1. Ge3SSe2 (C2/c): DFT (r2SCAN) unit-cell volume 512.8 Å³, number of formula units Z 4
2. Be2Cd2Se3Te (Pm): SG4 unit cell volume 186.9 Å³, number of formula units Z 1
3. VFeCoRh (Pmmm): SevenNet-l3i5 (machine-learned potential) unit cell volume 48.70 Å³, number of atoms in the cell 4, volume per atom 12.18 Å³
4. Sr<sub>3</sub>As<sub>4</sub>O<sub>12</sub> (Im-3m, cubic): DFT (r2SCAN) unit cell volume (38 atoms) 443.5 Å³
5. orthorhombic LiInS<sub>2</sub>: hybrid DFT (HSE06) volume of the conventional unit cell (Z = 4) 366.9 Å³
6. Fe<sub>5</sub>Ni (R-3m, rhombohedral): DFT-PBE unit cell volume (hexagonal axes, 18 atoms) 248.8 Å³
7. SrMgIrZn<sub>2</sub> (P4/mmm, tetragonal): DFT (r2SCAN) unit cell volume (Z = 1) 115.8 Å³
8. ilmenite ZnSnO<sub>3</sub>: PET-OMat-S+D3(BJ) (machine-learned potential) cell volume (hexagonal axes) 350.1 Å³, number of formula units Z 6